Calculations on the Y-Sc-Pd-Ga compound YScPd2Ga2 [P-3m1] with DFT-r2SCAN yield an imaginary dielectric function ε2 (interband only) at 0.5 eV of 64, an imaginary dielectric function ε2 (interband only) at 0.75 eV of 28, an imaginary dielectric function ε2 (interband only) at 1 eV of 24, an imaginary dielectric function ε2 (interband only) at 1.25 eV of 23, an imaginary dielectric function ε2 (interband only) at 1.5 eV of 15 and an imaginary dielectric function ε2 (interband only) at 2 eV of 12. With r2SCAN+rVV10 with HSE06 band edges, we obtain for Zn on Er's site in CsErZnSe3 [Cmcm] an emission bandwidth at 300 K for electron capture by a center of charge 0 of 0.47 eV. Calculations on free holes in Ba2GeSe2S2 [P21/m] with HSE06 + SOC yield a S (300 K, doping 1e+18 cm⁻³) of 495 μV K⁻¹, a S (300 K, doping 1e+19 cm⁻³) of 300 μV K⁻¹, a S (300 K, doping 1e+20 cm⁻³) of 132 μV K⁻¹ and a S (300 K, doping 1e+21 cm⁻³) of 30 μV K⁻¹. With r2SCAN+rVV10, we obtain for K2PtSe2 (potassium platinum selenide) [Immm] a modulus of elasticity in shear of 19.2 GPa, a Young's modulus E of 48.9 GPa, a Poisson ratio (ν) of 0.28, a mass density of 5.43 g/cm^3, a bulk modulus of elasticity of 34.1 GPa and a universal anisotropy index A^U of 1.3. Calculations on MgZnC (magnesium zinc carbide) [P-43m] with PET-OMat-S (machine-learned potential) yield a highest Γ-point phonon frequency of the simulation cell of 456.5 cm⁻¹ and a relative energy vs. F-43m ordering of 68.36 meV per atom. With r2SCAN+U, we obtain for MnGeTeO6 [P-31c] (at 300 K) a median mean free path of heat-carrying phonons of 42 nm, a median group velocity of heat-carrying phonons of 3.4 km/s and a median relaxation time τ of the heat carriers of 12 ps. With DFT-r2SCAN, we obtain for CaTaNb2O8 [Cmmm] a principal EFG component Vzz at the Ca site of 2.54 ×10²¹ V/m², a quadrupole asymmetry parameter for calcium of 0.15, a Ca quadrupolar coupling magnitude of 2.50 MHz, a highest NQR transition frequency for Ca of 0.535 MHz and a principal EFG component Vzz at the Ta site of 11.5 ×10²¹ V/m². Calculations on the Nb-Mo-Fe compound Nb5Mo4Fe [P4/mmm] with DFT-r2SCAN yield a computed energy band gap of 0.00 eV. Calculations on the Li-Y-Bi compound Li3YBi2 [P-3m1] with HSE06 + SOC yield a Seebeck coefficient at zero doping and T = 300 K of -18 μV K⁻¹, a Seebeck coefficient at zero doping and T = 600 K of -24 μV K⁻¹ and a Seebeck coefficient at zero doping and T = 900 K of -24 μV K⁻¹. With SevenNet-0+D3(BJ) (machine-learned potential), we obtain for ThOHBr [R-3m] (remark: without LO-TO splitting) a highest phonon wavenumber at q = 0 (without LO–TO splitting) of 1322 cm⁻¹. With DFT-r2SCAN, we obtain for Cs2AlP3O10 [P21/c] (at T = 600 K) a 50% thermal conductivity accumulation frequency at 100 nm grain size of 45 cm⁻¹ and a 90% thermal conductivity accumulation frequency at 100 nm grain size of 494 cm⁻¹. With DFT-HSE06, we obtain for ordered Sn1.5Ge1.5C2 [R3m] an E_f of 0.97 eV atom⁻¹.